Simulation summary

| Crystal | Space group | Case | Theory | Remark | Result |
|---|---|---|---|---|---|
| magnetoplumbite-type PbAl12O19 | - | - | r²SCAN | - | band gap pressure coefficient 9.0 meV/GPa; calculated ∂Eg/∂(ln V) -1.94 eV; calculated hydrostatic deformation potential of the lowest direct gap (dE/d ln V) -2.18 eV; hydrostatic bulk modulus 216 GPa |
| Cu4Au3Al2 | No. 2 | - | r²SCAN | - | real permittivity ε′ at 633 nm -11; imaginary part of the relative permittivity at 633 nm 9.2 |
| YPtCu | No. 187 | - | r²SCAN | - | plasma energy ħω_p 4.79 eV; √⟨v_F²⟩ 5.44 ×10⁵ m/s; product of resistivity and mean free path 12.5 ×10⁻¹⁶ Ω m²; minimum plasma energy ħω_p 4.04 eV; ħω_p (max) 5.12 eV; resistivity–mean free path product along the best axis 11.0 ×10⁻¹⁶ Ω m² |
| Ga3Bi | No. 221 | - | r²SCAN | - | V/N 23 Å^3/atom |
| Ba8Pt7ZrTe8O48 | No. 149 | (0001) surface | r²SCAN | may be polar | specific surface energy 1.8 J m-2 |
| non-crystalline 72.2Al2O3·13Ta2O5·14.8ZrO2 | - | - | r2SCAN+rVV10 | a learned potential made the glass | harmonic cV at 100 K 0.176 J/g·K; harmonic cV at 150 K 0.297 J/g·K; harmonic cV at 200 K 0.402 J/g·K; harmonic cV at 250 K 0.487 J/g·K; harmonic cV at 300 K 0.554 J/g·K; harmonic cV at 400 K 0.646 J/g·K |
| Heusler TaNi2Ga | - | - | HSE | - | density of electronic states g(E) within roughly 0.2 eV on either side of the Fermi level 0.333 states/eV per atom; mean Fermi velocity ⟨vF⟩ 5.365 10⁵ m/s |
| TaCoGa5 | No. 123 | - | r²SCAN | - | Co–Ga nearest-neighbor distance 2.41 Å; nearest-neighbour Ga–Ga distance 2.57 Å; Ta–Ga nearest-neighbor distance 2.79 Å |
| Sc4As3Te | No. 65 | - | r2SCAN+rVV10 | - | V/N 21 Å^3/atom |
| HfTi3O8 | No. 71 | N_O defect (site 2 of 3), 1-in-32 replacement | r²SCAN | - | lattice constant a 6.061 Å; unit-cell edge length b 6.548 Å; c-axis lattice parameter 6.663 Å; average bond length at the dopant site (3 nearest neighbors) 2.059 Å; change in average atomic volume 0.736 % |
| LaAgTeS | No. 166 | (10-17) surface, top layer Ag, then La, from the bulk band edges | HSE | - | E_vac − E_VBM 4.9 eV |
| TaCr3Ga2C2 | No. 156 | - | r²SCAN | - | average net Bader charge per Ta atom 1.23 e; average net Bader charge per Cr atom 1.05 e; average net Bader charge per Ga atom -0.50 e; average net Bader charge per C atom -1.68 e |